First-principles data

crystal; space group; functional; result
W3Ta2HfN3; Pmmn; r2SCAN; "unit cell volume 227.9 Å³; number of formula units Z 2; volume per atom 12.66 Å³"
Ba2Zn2SiPb; P-6m2; PET-OMat-S (machine-learned potential); "unit-cell volume (Z = 1) 184.5 Å³; volume per atom 30.75 Å³"
Co2SrGeO6; C2/c; r2SCAN+U; cell volume V (40 atoms) 486.0 Å³
LiScI4; P2/m; optB88-vdW; conventional cell volume (Z = 1) 210.5 Å³